Crystal & Method & Remark & Result \\
\hline
monolayer WS2 stacked on monolayer PtSeS & r2SCAN+rVV10 with HSE06 band edges & this method failed a lab check: barrier for holes & valence band offset of PtSeS with respect to WS2 -0.827 eV \\
monolayer ZrS3 stacked on monolayer HfNBr & r2SCAN+rVV10 with HSE06 band edges & this method failed a lab check: barrier for holes & valence band offset of HfNBr with respect to ZrS3 -0.366 eV \\
ZrS2 on PdS2 & r2SCAN+rVV10 with HSE06 band edges & this method failed a lab check: barrier for holes & valence band offset of PdS2 with respect to ZrS2 0.716 eV \\
monolayer MoSi2N4 stacked on monolayer WSeS & r2SCAN+rVV10 with HSE06 band edges & this method failed a lab check: barrier for holes & valence band offset of WSeS with respect to MoSi2N4 0.0747 eV \\
HfNCl on Mo0.5W0.5Te2 & r2SCAN+rVV10 with HSE06 band edges & this method failed a lab check: barrier for holes & valence band offset of Mo0.5W0.5Te2 with respect to HfNCl 2.626 eV \\
monolayer WSe2 stacked on monolayer TiNBr & r2SCAN+rVV10 with HSE06 band edges & unreliable, as it has next to no gap; this method failed a lab check: barrier for holes & valence band offset of TiNBr with respect to WSe2 -1.635 eV \\
SnSe2 on TiNBr & r2SCAN+rVV10 with HSE06 band edges & this method failed a lab check: barrier for holes & valence band offset of TiNBr with respect to SnSe2 -0.431 eV \\
monolayer CdPSe3 stacked on monolayer MoSi2N4 & r2SCAN+rVV10 with HSE06 band edges & this method failed a lab check: barrier for holes & valence band offset of MoSi2N4 with respect to CdPSe3 0.230 eV \\